DFT (r2SCAN) predicts that Al5Ag3Ca [Cmcm] has an electrons per atom (filled shells, Ag 4d) of 9.7, a band centre from the Fermi level (filled shells, Ag 4d) of -5.98 eV, an electrons per atom (filled shells, Al 3p) of 2.5 and a band centre from the Fermi level (filled shells, Al 3p) of -3.49 eV. r²SCAN+rVV10 with HSE06 band edges gives Cu_i in ZB indium monoarsenide a transition level above valence band (+1/0) of 0.42 eV and a transition level below conduction band (+1/0) of 0.00 eV. r²SCAN+rVV10 predicts that In9Co2K [P6/mmm] (remark: the magnetic order is undecided) has a largest atomic moment of 0.53 μB, a magnetisation of 0.00 T, a size of the spin polarisation at Fermi level of 0.00 % and a lead of parallel spins over the best other order of -3 meV per magnetic atom. r²SCAN+U predicts that VNiO2 [R-3m] has a density of 6.08 g/cm³ and an energy above competing phases of 236 meV/atom.